Q: What does HSE give for monoclinic Ag2CuCoF6 [P21/c]?
A: The computed bandgap is 3.02 eV.